DFT results

According to r²SCAN+rVV10, C16H13BrN2O2 [P-1] has an electrons per atom (filled shells, C 2p) of 2.7, a band centre from the valence band top (filled shells, C 2p) of -4.61 eV, an electrons per atom (filled shells, H 1s) of 0.7, a band centre from the valence band top (filled shells, H 1s) of -5.08 eV, an electrons per atom (filled shells, O 2p) of 4.6 and a band centre from the valence band top (filled shells, O 2p) of -3.31 eV. At the r²SCAN+U level, orthorhombic Mn3TeO8 [Cmc21, no. 36] shows an electrons per atom (filled shells, Mn 3d) of 4.9, a band centre from the valence band top (filled shells, Mn 3d) of -3.91 eV, an electrons per atom (filled shells, Te 5s) of 0.7, a band centre from the valence band top (filled shells, Te 5s) of -10.49 eV, an electrons per atom (filled shells, Te 5p) of 1.2 and a band centre from the valence band top (filled shells, Te 5p) of -6.37 eV. According to r²SCAN+rVV10, cubic Eu4Bi3 [I-43d, no. 220] has an electrons per atom (filled shells, Eu 5d) of 1.5, an electrons per atom (filled shells, Eu 4f) of 6.8, a band centre from the Fermi level (filled shells, Eu 4f) of -0.26 eV, an electrons per atom (filled shells, Bi 6s) of 1.5, a band centre from the Fermi level (filled shells, Bi 6s) of -10.18 eV and an electrons per atom (filled shells, Bi 6p) of 3.7. According to r2SCAN, titanite-type CaGe2O5 [C2/c, no. 15] has an electrons per atom (filled shells, Ge 4s) of 0.6, a band centre from the valence band top (filled shells, Ge 4s) of -7.72 eV, an electrons per atom (filled shells, Ge 4p) of 1.0, a band centre from the valence band top (filled shells, Ge 4p) of -4.60 eV, an electrons per atom (filled shells, O 2p) of 5.1 and a band centre from the valence band top (filled shells, O 2p) of -2.57 eV. At the r2SCAN level, ScHf2Ni4Ge2Si2 [Immm] shows an electrons per atom (filled shells, Ge 4s) of 1.3, a band centre from the Fermi level (filled shells, Ge 4s) of -9.32 eV, an electrons per atom (filled shells, Ge 4p) of 3.1, a band centre from the Fermi level (filled shells, Ge 4p) of -3.45 eV, an electrons per atom (filled shells, Si 3p) of 3.2 and a band centre from the Fermi level (filled shells, Si 3p) of -4.03 eV. At the r²SCAN+U level, Hg2Ni2OF6 [Fd-3m] shows an electrons per atom (filled shells, Hg 5d) of 9.9, a band centre from the valence band top (filled shells, Hg 5d) of -4.65 eV, an electrons per atom (filled shells, Ni 3d) of 8.1, a band centre from the valence band top (filled shells, Ni 3d) of -1.95 eV, an electrons per atom (filled shells, O 2p) of 5.1 and a band centre from the valence band top (filled shells, O 2p) of -2.69 eV. At the r2SCAN level, tetragonal SrMgAuGe2 [I-4m2, no. 119] shows an electrons per atom (filled shells, Au 5d) of 9.7, a band centre from the Fermi level (filled shells, Au 5d) of -5.00 eV, an electrons per atom (filled shells, Ge 4s) of 1.6, a band centre from the Fermi level (filled shells, Ge 4s) of -8.74 eV, an electrons per atom (filled shells, Ge 4p) of 3.6 and a band centre from the Fermi level (filled shells, Ge 4p) of -2.82 eV. According to r2SCAN, tetragonal La5Ru2Pd [I4/mcm, no. 140] has an electrons per atom (filled shells, La 5d) of 2.1, a band centre from the Fermi level (filled shells, La 5d) of -1.90 eV, an electrons per atom (filled shells, La 4f) of 0.2, a band centre from the Fermi level (filled shells, La 4f) of -1.61 eV, an electrons per atom (filled shells, Ru 4d) of 7.4 and a band centre from the Fermi level (filled shells, Ru 4d) of -1.98 eV. At the r2SCAN level, tetragonal La2NiAu3Ga4 [P-4m2, no. 115] shows an electrons per atom (filled shells, La 5d) of 2.1, a band centre from the Fermi level (filled shells, La 5d) of -2.53 eV, an electrons per atom (filled shells, La 4f) of 0.2, a band centre from the Fermi level (filled shells, La 4f) of -1.89 eV, an electrons per atom (filled shells, Ni 3d) of 8.9 and a band centre from the Fermi level (filled shells, Ni 3d) of -1.54 eV. At the r2SCAN level, ZrTiAl [P63/mmc] shows an electrons per atom (filled shells, Zr 4d) of 3.2, a band centre from the Fermi level (filled shells, Zr 4d) of -1.52 eV, an electrons per atom (filled shells, Ti 3d) of 2.9, a band centre from the Fermi level (filled shells, Ti 3d) of -1.13 eV, an electrons per atom (filled shells, Al 3p) of 2.5 and a band centre from the Fermi level (filled shells, Al 3p) of -2.06 eV. According to r2SCAN, monoclinic YRh2Sb [P21/m, no. 11] has an electrons per atom (filled shells, Y 4d) of 2.0, a band centre from the Fermi level (filled shells, Y 4d) of -2.91 eV, an electrons per atom (filled shells, Rh 4d) of 8.5, a band centre from the Fermi level (filled shells, Rh 4d) of -2.52 eV, an electrons per atom (filled shells, Sb 5s) of 1.4 and a band centre from the Fermi level (filled shells, Sb 5s) of -10.68 eV. At the r²SCAN+rVV10 level, orthorhombic Sn2TeSe2 [Immm, no. 71] shows an electrons per atom (filled shells, Sn 5s) of 1.6, a band centre from the Fermi level (filled shells, Sn 5s) of -6.87 eV, an electrons per atom (filled shells, Sn 5p) of 2.0, an electrons per atom (filled shells, Te 5s) of 1.8, a band centre from the Fermi level (filled shells, Te 5s) of -11.02 eV and an electrons per atom (filled shells, Te 5p) of 4.3. According to r2SCAN, orthorhombic BaLa2CrN4 [Cmcm, no. 63] has an electrons per atom (filled shells, Cr 3d) of 4.3, a band centre from the Fermi level (filled shells, Cr 3d) of -3.33 eV, an electrons per atom (filled shells, N 2p) of 4.1 and a band centre from the Fermi level (filled shells, N 2p) of -2.99 eV. At the r²SCAN+rVV10 level, monoclinic K2NpSbSe4 [P2/m, no. 10] shows an electrons per atom (filled shells, K 3p) of 6.0, a band centre from the valence band top (filled shells, K 3p) of -14.66 eV, an electrons per atom (filled shells, Np 6d) of 1.9, an electrons per atom (filled shells, Np 5f) of 4.2, a band centre from the valence band top (filled shells, Np 5f) of -0.69 eV and an electrons per atom (filled shells, Sb 5s) of 2.0. At the r2SCAN level, cubic Mn2Al3 [P4132, no. 213] shows an electrons per atom (filled shells, Mn 3d) of 5.9, a band centre from the Fermi level (filled shells, Mn 3d) of -2.57 eV, an electrons per atom (filled shells, Al 3p) of 2.3 and a band centre from the Fermi level (filled shells, Al 3p) of -4.32 eV. At the r²SCAN+rVV10 level, Ag2IF [Cmce] shows an electrons per atom (filled shells, Ag 4d) of 9.9, a band centre from the valence band top (filled shells, Ag 4d) of -2.77 eV, an electrons per atom (filled shells, I 5p) of 5.3, a band centre from the valence band top (filled shells, I 5p) of -2.70 eV, an electrons per atom (filled shells, F 2p) of 5.7 and a band centre from the valence band top (filled shells, F 2p) of -3.78 eV. At the r2SCAN level, tetragonal TiCr2Mn3 [P4/mmm, no. 123] shows an electrons per atom (filled shells, Ti 3d) of 3.0, a band centre from the Fermi level (filled shells, Ti 3d) of -1.70 eV, an electrons per atom (filled shells, Cr 3d) of 5.1, a band centre from the Fermi level (filled shells, Cr 3d) of -2.77 eV, an electrons per atom (filled shells, Mn 3d) of 5.6 and a band centre from the Fermi level (filled shells, Mn 3d) of -3.06 eV. At the r2SCAN level, tetragonal La2Nb2Ge2N [I4/mmm, no. 139] shows an electrons per atom (filled shells, La 5d) of 2.1, a band centre from the Fermi level (filled shells, La 5d) of -1.99 eV, an electrons per atom (filled shells, La 4f) of 0.2, a band centre from the Fermi level (filled shells, La 4f) of -1.52 eV, an electrons per atom (filled shells, Nb 4d) of 3.8 and a band centre from the Fermi level (filled shells, Nb 4d) of -2.61 eV. According to r2SCAN, cubic WFe4Rh [F-43m, no. 216] has an electrons per atom (filled shells, W 5d) of 5.0, a band centre from the Fermi level (filled shells, W 5d) of -2.92 eV, an electrons per atom (filled shells, Fe 3d) of 6.8, a band centre from the Fermi level (filled shells, Fe 3d) of -2.66 eV, an electrons per atom (filled shells, Rh 4d) of 8.3 and a band centre from the Fermi level (filled shells, Rh 4d) of -2.85 eV. At the r2SCAN level, cubic NbRhCuIn [F-43m, no. 216] shows an electrons per atom (filled shells, In 5s) of 1.1, a band centre from the valence band top (filled shells, In 5s) of -6.78 eV, an electrons per atom (filled shells, In 5p) of 2.5 and a band centre from the valence band top (filled shells, In 5p) of -3.27 eV. According to r2SCAN, Ba7CuAu4 [Cm] has an electrons per atom (filled shells, Ba 5p) of 6.0, a band centre from the Fermi level (filled shells, Ba 5p) of -14.43 eV, an electrons per atom (filled shells, Cu 3d) of 9.9, a band centre from the Fermi level (filled shells, Cu 3d) of -2.92 eV, an electrons per atom (filled shells, Au 5d) of 9.9 and a band centre from the Fermi level (filled shells, Au 5d) of -4.70 eV. At the r²SCAN+rVV10 level, orthorhombic BeBrCl [Ima2, no. 46] shows an electrons per atom (filled shells, Br 4p) of 5.2, a band centre from the valence band top (filled shells, Br 4p) of -1.31 eV, an electrons per atom (filled shells, Cl 3p) of 5.3 and a band centre from the valence band top (filled shells, Cl 3p) of -2.35 eV. According to r2SCAN, orthorhombic Zr5Rh6In [Immm, no. 71] has an electrons per atom (filled shells, Zr 4d) of 2.9, a band centre from the Fermi level (filled shells, Zr 4d) of -3.13 eV, an electrons per atom (filled shells, Rh 4d) of 8.3, a band centre from the Fermi level (filled shells, Rh 4d) of -3.15 eV, an electrons per atom (filled shells, In 5s) of 1.1 and a band centre from the Fermi level (filled shells, In 5s) of -6.77 eV. According to r2SCAN, monoclinic Sr3UO2(TeO3)4 [C2/c, no. 15] has an electrons per atom (filled shells, Te 5p) of 1.9, a band centre from the valence band top (filled shells, Te 5p) of -3.73 eV, an electrons per atom (filled shells, O 2p) of 4.9 and a band centre from the valence band top (filled shells, O 2p) of -2.12 eV.